First-principles data

Formula & Symmetry & Theory & Result \\
\hline
CuAs2O6 & C2/c & r2SCAN & nearest-neighbour As–O distance 1.64 Å; nearest-neighbour Cu–O distance 1.93 Å \\
monoclinic nickel vanadium oxide Ni$_2$V$_8$O$_{15}$ & C2/c, No. 15 & r²SCAN+U & magnetic moment 0.40 μB/atom \\